DFT results

Formula & Symmetry & Functional & Remark & Net moment [μB/formula unit] \\
\hline
Na$_{2}$CuF$_{4}$ & #14 & r2SCAN+U & the magnetic order is undecided & 1.00 \\
CoTiO3 & R-3 & DFT-HSE06 & other calculations of this phase find no net moment & 3.0 \\
L21 ScCo$_{2}$Sn & - & DFT-r2SCAN & other calculations of this phase find no net moment & 1.16 \\
Cr5Ru3 & Cmmm & rVV10 & - & 0.00 \\
Ti$_{2}$CrN & #194 & AM05 & another spin order may be lower & 2.18 \\
PtNi6 & R-3 & r2SCAN+rVV10 & another spin order may be lower & 5.00 \\
TiAl$_{2}$Ge & #139 & DFT-r2SCAN & - & 0.00 \\
K$_{2}$Pb$_{2}$Nb$_{4}$O$_{13}$ & #38 & DFT-r2SCAN & - & 0.00 \\
RbCoZrSe3 & P21/m & r2SCAN+rVV10 & - & 0.00 \\
KAuI$_{3}$ & #12 & DFT-PBE & - & 0.00 \\
BaVH$_{6}$ & #148 & DFT-HSE06 & another spin order may be lower & 1.00 \\
CrFe$_{2}$Rh & #139 & OFR2 & doubtful & 2.73 \\